DFT results

Crystal & Symmetry & Method & Remark & Result \\
\hline
AuSn intermetallic & P-6m2 & N12 & - & conventional cell volume (Z = 1) 48.29 Å³; volume per atom 24.15 Å³ \\
CdZr3N & Pmmm & r²SCAN & - & unit cell volume (5 atoms) 93.25 Å³ \\
indium gallium aluminum arsenide In2GaAlAs4 & P3m1 & PET-OMat-S (machine-learned potential) & - & unit-cell volume 212.8 Å³; number of atoms in the cell 8; volume per atom 26.61 Å³ \\
hafnium niobium nitride HfNbN2 & C2/m & PBEsol & - & conventional cell volume 176.1 Å³; number of formula units Z 4; volume per atom 11.01 Å³ \\
CsCl-type CsAu & Pm-3m & PBEsol & - & conventional cell volume (2 atoms) 72.46 Å³; volume per atom 36.23 Å³ \\
titanium sulfide TiS2 & P-3m1 & r²SCAN & - & unit-cell volume (3 atoms) 60.60 Å³; volume per atom 20.20 Å³ \\
Ba4N2FI & R-3m & PET-MAD-S 1.6 (machine-learned potential) & - & unit cell volume (hexagonal axes) 655.2 Å³; number of formula units Z 3; volume per atom 27.30 Å³ \\
CaSeO4 & I41/a & PBEsol & - & unit cell volume (Z = 4) 296.0 Å³ \\
calcium hafnium vanadium oxide Ca2HfVO6 & P4/mmm & PBEsol & - & unit cell volume (Z = 1) 121.8 Å³ \\
cubic RhSi & P213 & PBEsol & - & volume of the conventional unit cell 102.0 Å³; number of atoms in the cell 8; volume per atom 12.75 Å³ \\
Au4Al5Ga3 & P-43m & SevenNet-l3i5 (machine-learned potential) & - & unit cell volume 228.5 Å³; number of formula units Z 1 \\
Tl4OBr2 & I4/mmm & r2SCAN+rVV10 & - & cell volume (Z = 2) 456.8 Å³ \\
thallium indium chloride TlInCl6 & C2/m & r2SCAN+rVV10 & - & unit cell volume (16 atoms) 422.9 Å³ \\
magnesium zinc nitride Mg3ZnN & Pm-3m & SCAN & - & cell volume V 75.78 Å³; number of atoms in the cell 5 \\
cadmium mercury sulfide CdHg4S5 & I-4m2 & Stillinger-Weber (force field) & - & conventional cell volume 501.4 Å³; number of atoms in the cell 20 \\
Hg2Na2AsP & P-4m2 & PET-OMAD-S (machine-learned potential) & - & conventional cell volume (6 atoms) 133.9 Å³ \\
SnRb2Br2Cl2 & I4/mmm & r2SCAN+rVV10 & - & unit cell volume (Z = 2) 512.4 Å³ \\
Cs2InH4F & P4/mmm & r²SCAN & - & cell volume 182.8 Å³; number of atoms in the cell 8 \\
magnesium zirconium carbide MgZr2C & P63/mmc & MACE-MPA-0 (machine-learned potential) & - & unit cell volume (Z = 2) 151.4 Å³ \\
RuPd3P5 & Pc & r2SCAN+rVV10 & - & unit cell volume 1121 Å³; number of atoms in the cell 72 \\
ThSe2I2 & C2/m & r2SCAN+rVV10 & - & volume of the unit cell 757.0 Å³; number of atoms in the cell 20 \\
Co6Ru intermetallic & C2/m & r²SCAN & - & volume of the unit cell 159.8 Å³; number of formula units Z 2; volume per atom 11.41 Å³ \\
Sc6SiAs2Te3 & C2/m & r²SCAN & - & conventional cell volume (24 atoms) 551.5 Å³ \\
silver rhenium oxide AgReO4 & I41/a & CHGNet 0.3.0 (machine-learned potential) & doubtful: it relaxed to a cell whose proportions differ from the given one's by over 8% & unit cell volume (Z = 4) 377.6 Å³ \\
Sc4CdAs4S & R3m & PBE & - & cell volume V (hexagonal axes, 30 atoms) 846.9 Å³ \\
V6AlSn & Pm-3 & MS-PBEl & - & conventional cell volume (Z = 1) 115.7 Å³; volume per atom 14.46 Å³ \\
thorium platinum silicide ThPt2Si2 & P4/nmm & r²SCAN & - & unit cell volume (Z = 2) 179.3 Å³ \\
LaReN3 & R-3c & r²SCAN & - & volume of the unit cell (hexagonal axes, 30 atoms) 367.2 Å³ \\
NaLaOSe & P4/nmm & SevenNet-l3i5 (machine-learned potential) & - & volume of the conventional unit cell 171.2 Å³; number of atoms in the cell 8 \\
ZrTa3Si8 & Amm2 & PBE & - & unit cell volume (Z = 2) 372.3 Å³; volume per atom 15.51 Å³ \\
GeN & Pnnm & MACE-MPA-0 (machine-learned potential) & - & unit cell volume (Z = 4) 124.3 Å³; volume per atom 15.54 Å³ \\
barium telluride BaTe2 & I4/mcm & r2SCAN+rVV10 & - & volume of the unit cell (Z = 4) 465.0 Å³ \\